Calculated properties

TaRu₃ (P-6m2, no. 187) by r2SCAN meta-GGA -> unit-cell volume (Z = 1) 58.52 Å³
AgInSnO4 (I-4) by r2SCAN+D3(BJ) (remark: doubtful: it relaxed to a cell whose proportions differ from the given one's by over 8%) -> unit-cell volume (14 atoms) 245.0 Å³, volume per atom 17.50 Å³
ScAmO₃ (Pnma, no. 62) by r2SCAN meta-GGA -> unit-cell volume (20 atoms) 257.0 Å³
RhSi (Pnma, no. 62) by r2SCAN meta-GGA -> unit-cell volume 109.3 Å³, number of formula units Z 4, volume per atom 13.66 Å³
PbSnI₄ (R-3m, no. 166) by r2SCAN+rVV10 -> unit-cell volume (hexagonal axes, Z = 3) 748.8 Å³, volume per atom 41.60 Å³
Cs₄BiTaF₁₂ (P-3m1, no. 164) by GGA-PBEsol -> unit-cell volume 389.2 Å³, number of formula units Z 1
Rb₂CoMn₂S₄ (C222, no. 21) by r2SCAN meta-GGA -> unit-cell volume (Z = 2) 425.7 Å³
MgZnO2 (R-3m) by rigid-ion Morse (force field) -> unit-cell volume (hexagonal axes) 111.4 Å³, number of formula units Z 3
Sc5MgAl4 (P4/mmm) by r2SCAN meta-GGA -> unit-cell volume (10 atoms) 199.1 Å³
InAlGaN₃ (Pmn2₁, no. 31) by PET-MAD-S 1.6+D3(BJ) (machine-learned potential) -> unit-cell volume (12 atoms) 146.1 Å³, volume per atom 12.18 Å³
Nb₆RhAu (Pm-3, no. 200) by DFT-LDA -> unit-cell volume 132.8 Å³, number of atoms in the cell 8
PdPtBiI (P3m1, no. 156) by SevenNet-0 (machine-learned potential) -> unit-cell volume (4 atoms) 95.19 Å³, volume per atom 23.80 Å³